First-principles data

Crystal & Space group & Method & Unit cell volume [Å³] & Number of atoms in the cell & Volume per atom [Å³] \\
\hline
Cu₂BaO₄ & I4₁/a, no. 88 & r²SCAN & 371.8 & 28 & 13.28 \\